formula & space group & method & result \\
\hline
FeGeSi30 & P1 & DFT-r2SCAN & Si 3p orbital occupancy per atom 2.8; occupied Si 3p band centre relative to the VBM -3.41 eV \\
Rb$_2$NaInO$_3$ & #67 & DFT-r2SCAN & Rb 4p orbital occupancy per atom 5.9; occupied Rb 4p band centre relative to the VBM -10.12 eV; In 5s orbital occupancy per atom 0.7; occupied In 5s band centre relative to the VBM -4.87 eV; In 5p orbital occupancy per atom 0.9; occupied In 5p band centre relative to the VBM -1.93 eV \\
Zr2V4Zn3N3 & C2/c & DFT-r2SCAN & N 2p orbital occupancy per atom 4.1; barycentre of the filled part of the N 2p band referenced to the Fermi energy -6.05 eV \\
AcBeGeH & #156 & DFT-r2SCAN & Ac 6d orbital occupancy per atom 2.0; occupied Ac 6d band centre relative to the VBM -3.00 eV; Ac 5f orbital occupancy per atom 0.4; occupied Ac 5f band centre relative to the VBM -2.75 eV; Ge 4s orbital occupancy per atom 1.1; occupied Ge 4s band centre relative to the VBM -8.00 eV \\
AcBiOSe$_2$ & #129 & r2SCAN+rVV10 & Bi 6s orbital occupancy per atom 1.9; occupied Bi 6s band centre relative to the VBM -10.33 eV; Bi 6p orbital occupancy per atom 2.1; occupied Bi 6p band centre relative to the VBM -3.04 eV; Ac 6d orbital occupancy per atom 1.2; occupied Ac 6d band centre relative to the VBM -2.22 eV \\
Y3FeTe & P21/m & r2SCAN+rVV10 & Y 4d orbital occupancy per atom 2.2; barycentre of the filled part of the Y 4d band referenced to the Fermi energy -1.72 eV; Fe 3d orbital occupancy per atom 6.7; barycentre of the filled part of the Fe 3d band referenced to the Fermi energy -2.41 eV; Te 5s orbital occupancy per atom 1.6; barycentre of the filled part of the Te 5s band referenced to the Fermi energy -12.48 eV \\
Tb5NiPb3 & P63/mcm & DFT-r2SCAN & Tb 5d orbital occupancy per atom 2.0; barycentre of the filled part of the Tb 5d band referenced to the Fermi energy -1.94 eV; Ni 3d orbital occupancy per atom 8.9; barycentre of the filled part of the Ni 3d band referenced to the Fermi energy -2.06 eV; Pb 6s orbital occupancy per atom 1.5; barycentre of the filled part of the Pb 6s band referenced to the Fermi energy -8.85 eV \\
CsCdSnCl$_5$ & #15 & r2SCAN+rVV10 & Cs 5p orbital occupancy per atom 6.0; occupied Cs 5p band centre relative to the VBM -7.42 eV; Cd 4d orbital occupancy per atom 10; occupied Cd 4d band centre relative to the VBM -8.22 eV; Sn 5s orbital occupancy per atom 1.9; occupied Sn 5s band centre relative to the VBM -4.73 eV \\
Zn$_2$AlSb(OH)$_{12}$ & #147 & r2SCAN+rVV10 & Zn 3d orbital occupancy per atom 10; occupied Zn 3d band centre relative to the VBM -3.87 eV; Al 3p orbital occupancy per atom 0.7; occupied Al 3p band centre relative to the VBM -4.83 eV; Sb 5s orbital occupancy per atom 0.7; occupied Sb 5s band centre relative to the VBM -9.59 eV \\
C$_9$H$_6$INO & #14 & r2SCAN+rVV10 & C 2p orbital occupancy per atom 2.8; occupied C 2p band centre relative to the VBM -5.33 eV; H 1s orbital occupancy per atom 0.7; occupied H 1s band centre relative to the VBM -6.36 eV; O 2p orbital occupancy per atom 4.5; occupied O 2p band centre relative to the VBM -2.90 eV \\
Zr$_2$Fe$_{12}$As$_7$ & #6 & DFT-r2SCAN & As 4p orbital occupancy per atom 4.0; barycentre of the filled part of the As 4p band referenced to the Fermi energy -5.05 eV \\
rock-salt YbSe & - & r2SCAN+rVV10 & Yb 5d orbital occupancy per atom 1.7; Yb 4f orbital occupancy per atom 13.8; barycentre of the filled part of the Yb 4f band referenced to the Fermi energy -0.25 eV; Se 4p orbital occupancy per atom 4.5; barycentre of the filled part of the Se 4p band referenced to the Fermi energy -4.30 eV \\
beta-Si3N4 & P63/m & DFT-r2SCAN & Si 3p orbital occupancy per atom 1.1; occupied Si 3p band centre relative to the VBM -5.44 eV; N 2p orbital occupancy per atom 4.6; occupied N 2p band centre relative to the VBM -4.13 eV \\
CaLaGa$_3$ & #63 & DFT-r2SCAN & Ga 4p orbital occupancy per atom 2.5; barycentre of the filled part of the Ga 4p band referenced to the Fermi energy -1.97 eV \\
Ag$_6$Al$_5$ & #8 & DFT-r2SCAN & Ag 4d orbital occupancy per atom 9.8; barycentre of the filled part of the Ag 4d band referenced to the Fermi energy -5.57 eV; Al 3p orbital occupancy per atom 2.4; barycentre of the filled part of the Al 3p band referenced to the Fermi energy -4.16 eV \\
LiCrAsO & #51 & DFT-r2SCAN & O 2p orbital occupancy per atom 5.1; barycentre of the filled part of the O 2p band referenced to the Fermi energy -3.91 eV \\
C$_{10}$H$_{12}$O$_4$ & #2 & r2SCAN+rVV10 & C 2p orbital occupancy per atom 2.7; occupied C 2p band centre relative to the VBM -5.16 eV; H 1s orbital occupancy per atom 0.7; occupied H 1s band centre relative to the VBM -5.60 eV; O 2p orbital occupancy per atom 4.4; occupied O 2p band centre relative to the VBM -3.92 eV \\
Sr$_3$TiTa$_2$O$_9$ & #12 & r2SCAN+U & Ti 3d orbital occupancy per atom 2.3; barycentre of the filled part of the Ti 3d band referenced to the Fermi energy -4.06 eV; Ta 5d orbital occupancy per atom 2.6; barycentre of the filled part of the Ta 5d band referenced to the Fermi energy -7.13 eV; O 2p orbital occupancy per atom 5.1; barycentre of the filled part of the O 2p band referenced to the Fermi energy -6.28 eV \\
ScAgGe & #187 & DFT-r2SCAN & Sc 3d orbital occupancy per atom 1.9; barycentre of the filled part of the Sc 3d band referenced to the Fermi energy -2.39 eV; Ag 4d orbital occupancy per atom 9.7; barycentre of the filled part of the Ag 4d band referenced to the Fermi energy -5.97 eV; Ge 4s orbital occupancy per atom 1.5; barycentre of the filled part of the Ge 4s band referenced to the Fermi energy -9.37 eV \\
C$_{15}$H$_{26}$O$_3$S & #1 & r2SCAN+rVV10 & S 3p orbital occupancy per atom 2.9; occupied S 3p band centre relative to the VBM -4.24 eV \\
C18H10S2 & P21/c & r2SCAN+rVV10 & C 2p orbital occupancy per atom 3.1; H 1s orbital occupancy per atom 0.7; occupied H 1s band centre relative to the VBM -6.30 eV; S 3p orbital occupancy per atom 4.0; occupied S 3p band centre relative to the VBM -3.76 eV \\
SrFe$_4$Am$_3$O$_{12}$ & #6 & r2SCAN+U & O 2p orbital occupancy per atom 5.0; barycentre of the filled part of the O 2p band referenced to the Fermi energy -3.46 eV \\
C17H12N2O4 & P-1 & r2SCAN+rVV10 & N 2p orbital occupancy per atom 2.7; occupied N 2p band centre relative to the VBM -5.05 eV \\
Pt2RhSn & P4/mmm & DFT-r2SCAN & Pt 5d orbital occupancy per atom 9.0; barycentre of the filled part of the Pt 5d band referenced to the Fermi energy -3.50 eV; Rh 4d orbital occupancy per atom 8.4; barycentre of the filled part of the Rh 4d band referenced to the Fermi energy -2.33 eV; Sn 5s orbital occupancy per atom 1.4; barycentre of the filled part of the Sn 5s band referenced to the Fermi energy -7.88 eV \\